{"formula": "platinum(IV) sulfate", "sg": "P-3, No. 147", "xc": "DFT-HSE06", "valence-band N_v*K* at the HSE06 level": 2.3, "HSE06 hole effective mass along the lightest direction [m_0]": 3.13, "maximum effective mass of holes over all directions with the HSE06 hybrid functional [m_0]": 4.48, "HSE06 minimum direct VB1–VB2 splitting near the VBM [eV]": 0.29, "assured HSE06 complexity factor for holes": 2.2, "assured DOS mass m_d* for holes from HSE06 [m_0]": 5.21}